Simulation summary

Cs₃B₆H₁₂Se₄Br (space group No. 186)
functional: DFT-r2SCAN
c_v at 298 K: 0.403 J g⁻¹ K⁻¹

tetragonal CsO₂ (space group No. 139)
functional: AM05
length of lattice vector a: 4.413 angstrom
c lattice constant: 7.285 angstrom
lab value: a = 6.28 Å (tetragonal, powder X-ray diffraction)

Mg4Pt5Sb4 (space group R3m)
functional: DFT-r2SCAN
minimum magnesium–platinum bond distance d_min: 2.66 angstrom
minimum platinum–antimony bond distance d_min: 2.68 angstrom

AgCrO4 (space group Cmcm)
functional: DFT-HSE06
electronic part of the relative permittivity (ε_el): 6.40
n: 2.53
birefringence: 0.352
below-gap reflectance: 0.188
electronic part of the polarisability (α_el): 12.9 Å³ per formula unit